Calculations on C₁₀H₈N₂O₄S in P-1 with hybrid DFT (HSE06) yield a calculated E_g of 2.86 eV. Calculations on GaEu₂O₃F in P4/nmm with hybrid DFT (HSE06) yield a calculated E_g of 1.42 eV. Calculations on ordered AlP₀.₅As₀.₅ in P-4m2 (at 2 gigapascals) with MS1 yield a calculated E_g of 1.68 eV. With rev-vdW-DF2, we obtain for PdPt₂Se₆ in P-31m (+0.75% shear deformation between [11-20] and [1-100]) a calculated E_g of 0.00 eV. With DFT (LDA), we obtain for CeCuOSe in P4/nmm a calculated E_g of 0.00 eV. With hybrid DFT (HSE06), we obtain for CeSrO₂I in Cmcm a calculated E_g of 2.36 eV. With DFT (r2SCAN), we obtain for GaAuYLa in F-43m a calculated E_g of 0.00 eV. Calculations on InPtCoZr in F-43m with hybrid DFT (HSE06) yield a calculated E_g of 0.00 eV. Calculations on YP5O14 in Pnma with hybrid DFT (HSE06) yield a calculated E_g of 7.69 eV. Calculations on aluminium nitride (AlN) in P4₂/mnm with hybrid DFT (HSE06) yield a calculated E_g of 5.22 eV. In experiments on AlN (wurtzite, P63mc), the band gap is 6.2 eV (300 K, direct). Calculations on lanthanum indium oxide (LaInO₃) in R-3c with DFT-PBEsol yield a calculated E_g of 2.96 eV. Calculations on C₈H₁₈N₃OP in P-1 with hybrid DFT (HSE06) yield a calculated E_g of 6.56 eV.